PET-OMat-S (machine-learned potential) predicts that Al2AgLiTe2Se2 (No. 5) has a volume of the unit cell (Z = 2) of 437.0 Å³ and a volume per atom of 27.31 Å³.
PET-OMat-S (machine-learned potential) gives HfSiC2 (R3m) a volume of the unit cell (hexagonal axes, Z = 3) of 160.2 Å³ and a volume per atom of 13.35 Å³.
PBE gives MoNbN2 (No. 187) a volume of the unit cell of 42.26 Å³, a number of formula units Z of 1 and a volume per atom of 10.57 Å³.
PBE gives Ga2PAs (No. 198) a volume of the unit cell of 328.1 Å³ and a number of formula units Z of 4.